Simulation summary

Task: estimate the EAM (force field) result for Au₂Cu₅ (#12) (remark: doubtful: it relaxed to a cell whose proportions differ from the given one's by over 8%).
Answer: volume of the unit cell 180.7 Å³ and number of atoms in the cell 14

Q: What does MACE-MPA-0 (machine-learned potential) give for YRu2AsSi (I4mm)?
A: The volume of the unit cell (Z = 2) is 173.2 Å³ and the volume per atom is 17.32 Å³.

Task: estimate the r2SCAN+rVV10 result for RbH₂I₂Br (#44).
Answer: volume of the unit cell (Z = 2) 388.4 Å³

Q: What does PBE+U give for GdYV₂O₈ (#119)?
A: The volume of the unit cell (24 atoms) is 336.7 Å³.

Q: What does r2SCAN meta-GGA give for Y₅Co₄Al₃ (#6)?
A: The volume of the unit cell is 236.0 Å³ and the number of atoms in the cell is 12.

Q: What does DFT (PBEsol) give for MnCoPd₂ (#12)?
A: The volume of the unit cell (8 atoms) is 107.8 Å³.

Task: estimate the MACE-MPA-0 (machine-learned potential) result for PdCuSn₂ (#164).
Answer: volume of the unit cell (Z = 1) 80.34 Å³

Q: What does MACE-MPA-0 (machine-learned potential) give for CoNiGeSi (#6)?
A: The volume of the unit cell is 100.7 Å³ and the number of atoms in the cell is 8.